First-principles data

tetragonal Au14SnZn in P4/mmm by r2SCAN meta-GGA -> cell volume (16 atoms) 282.4 Å³
tetragonal Ga3Sb4Zn in I-42m by r²SCAN+rVV10 -> cell volume 449.1 Å³, number of atoms in the cell 16, volume per atom 28.07 Å³